DFT results

Calculations on the (001) surface of NbPd6Zn (P4/mmm) with RPBE yield a carbon adsorption energy calculated with the RPBE functional of 2.614 eV, a CH3 adsorption energy (RPBE) of 1.32 eV and a RPBE adsorption energy difference ΔE_C − ΔE_CH3 of 1.30 eV.